Computed values

Compound  Symmetry  Case  Method  Result
orthorhombic calcium scandium sulfide CaSc₂S₄  #62  -  r²SCAN  energy separation ΔE to the next valence band 0.12 eV
Ba5SrGa4  C2/m  -  r²SCAN  electronic DOS at the Fermi energy 0.57 per eV per atom
Sc3Ir2In3  P-62m  on the lattice of Ti3Ir2In3  HISS  computed VBM–CBM gap 0.00 eV
RbSc5Te8  C2/m  -  r²SCAN  G 19 GPa; E 48 GPa